Computed values

1. Cd₂Hg₅Te₇ (R3m, no. 160), in the Mg₂Hg₅Te₇ lattice: HISS calculated E_gap 0.51 eV
2. CuScSnTe₃ (Pnma, no. 62): HSE calculated E_gap 0.86 eV